When cubic GaAs(110)/zircon-type HfSiO4(101) is calculated with r2SCAN+rVV10, the work per unit area to separate the interface into two free surfaces is 0.53 J m-2, the closest atomic contact across the interface is 1.98 Å and the interfacial dipole is 0.44 eV.
When cubic VHf3N4 [Pm-3m, no. 221] is calculated with PBEsol (remark: not the ground state), the magnetic moment per atom is 0.24 μB/atom.
When hexagonal NaSiBO4 [P63, no. 173] is calculated with HSE06, the theoretical bandgap is 7.47 eV.
We ran r2SCAN on orthorhombic Al5Mn3 [Cmmm, no. 65] and found that its log-log slope of magnetic moment versus volume is 1.12 and its K is 98.8 GPa.
We ran r2SCAN on tetragonal Rh2LaSrN2 [P-4m2, no. 115] and found that its volume-normalised absorption cross-section of a small spherical particle in water over 400–700 nm is 27 μm²/μm³ and its volume-normalised absorption cross-section of a small spherical particle in water over 700–1350 nm is 7.5 μm²/μm³.
We ran r2SCAN on Mn2Co2NiIrAl2 [P-4m2] and found that its ρ × λ (worst axis) is 23.3 ×10⁻¹⁶ Ω m² and its spin polarisation of the current is 89 %.
When trigonal Fr3HCl2 [P-3m1, no. 164] is calculated with HSEsol, the volume is 40.3 Å³ per atom.
We ran r2SCAN+U on monoclinic TiPt2CuO7 [P2/m, no. 10] and found that its mass density is 8.48 g cm⁻³ and its density of states at the Fermi level is 0.075 per eV per atom.
When orthorhombic Au2LaSb [Pmmn, no. 59] is calculated with r2SCAN, the electronic density of states N(E_F) with SO coupling is 0.35 per eV per atom.
We ran r2SCAN on hexagonal Ti2Te [P63/mmc, no. 194] and found that its elastic constant C33 is 218.7 GPa, its elastic constant C44 is 76.08 GPa, its Poisson's ratio (Voigt–Reuss–Hill average) is 0.255, its speed of sound (longitudinal, polycrystalline) is 5.342 km/s, its polycrystalline transverse sound velocity is 3.064 km/s and its θ_D^el is 372.2 K.
We ran HSE06 on a (01-18)-oriented rhombohedral CdHgS2 surface [R3m, no. 160] (terminated by CdHgS2 over CdHgS2, from the bulk band edges) and found that its conduction band minimum below the vacuum level is 5.17 eV.
When tetragonal Pt2Ni9Sb [P4/mmm, no. 123] is calculated with r2SCAN, the volume is 12.1 Å³ per atom.
We ran r2SCAN on Tm4Zn5Ge6 [Cmc21] and found that its R at λ = 450 nm is 54 %, its R at λ = 550 nm is 54 %, its R at λ = 633 nm is 51 % and its R at λ = 650 nm is 51 %.
When Na4LaCe3S8 [R-3m] is calculated with r2SCAN, the distance to the convex hull is 0.0 meV per atom, the cohesive energy is 4.84 eV per atom and the mass density is 3.76 g cm⁻³.
We ran Stillinger-Weber (force field) on Zn5S4Te [I-4m2] and found that its lowest zone-center optical phonon frequency (negative if imaginary) is 52.08 cm-1.
When thortveitite-type V2Zn2O7 is calculated with r2SCAN, the m_h at 15° to the (001) plane normal is 1.3 m_0, the hole effective mass along [010] is 3.1 m_0 and the hole effective mass at 15° from the a axis is 3.2 m_0.